Computed values

Al$_{0.25}$Ga$_{0.75}$As$_{0.625}$Sb$_{0.375}$–In$_{0.1875}$Ga$_{0.8125}$As$_{0.5}$Sb$_{0.5}$ heterointerface (substrate: InP(001)) | HSE06+SOC | electron barrier from the first layer into the second: -0.193 eV | hole barrier from the first layer into the second: -0.202 eV | theoretical first layer's gap: 0.985 eV | theoretical second layer's gap: 0.589 eV
Ca3HfZr2As6 (C2/m) | r2SCAN (remark: metallic, and in good metals electrons carry most of the heat) | bulk over shear modulus: 1.47 | longitudinal sound speed: 5.13 km/s | transverse sound speed: 3.06 km/s | mean sound speed: 3.39 km/s | Debye temperature: 355 K | minimum lattice thermal conductivity: 0.77 W/(m K)
Cu2FeSnS4 (P-42m) | r2SCAN | magnetic moment: 0.50 μB/atom
cubic TiMn$_3$Co$_4$ (Im$\bar{3}$m) | r2SCAN | volume: 12.0 Å³/atom
orthorhombic Ag$_2$InF$_5$ (Cmcm) | r2SCAN (remark: doubtful) | hole mass (harmonic mean over directions): 3.719 m_e
tetragonal ZrO$_2$(100) (distorted by relaxation) on top of rutile IrO$_2$(100) | r2SCAN+rVV10 (remark: an idealized interface; this method failed its lab check) | inverse interface capacitance with frozen ions: 2.3 m²/F | added equivalent oxide thickness with frozen ions: 0.8 Å
orthorhombic FeAl$_2$O$_4$ (Imma) | r2SCAN+U | electron density of states mass: 0.40 m_e | effective density of conduction states at 300 K: 6.3e+18 per cm³ | distance to the next conduction band of its spin: 0.64 eV | hole mass: 16 m_e | hole density of states mass: 15 m_e | effective density of valence states at 300 K: 1.5e+21 per cm³
tetragonal Rb$_2$PbCl$_2$F$_4$ (I4/mmm) | r2SCAN+rVV10 | electrons per atom (filled shells, Rb 4p): 6.0 | band centre from the valence band top (filled shells, Rb 4p): -7.06 eV | electrons per atom (filled shells, Pb 6s): 1.0 | band centre from the valence band top (filled shells, Pb 6s): -6.08 eV | electrons per atom (filled shells, Pb 6p): 0.8 | band centre from the valence band top (filled shells, Pb 6p): -2.59 eV
tetragonal Sc$_4$IrAu (P4/mmm), at the lattice parameters of Ti$_4$IrAu | HSE06 | lowest optical phonon at the zone centre (negative if imaginary): 85.99 cm⁻¹
tetragonal BaInBi$_2$ (P4/nmm) | r2SCAN+rVV10 | states at the Fermi level: 0.37 per eV per atom
hexagonal TiGe$_2$ (P6$_2$22) | r2SCAN | bulk modulus: 125 GPa
rhombohedral Sr$_2$Ni$_2$Zn (R$\bar{3}$m) | r2SCAN+rVV10 (remark: elastically unstable) | elastic constant (C11): 93.4 GPa | elastic constant (C12): 41.5 GPa | elastic constant (C13): 4.8 GPa | elastic constant (C33): 49.8 GPa | elastic constant (C44): -12.0 GPa | elastic constant (C14): -2.0 GPa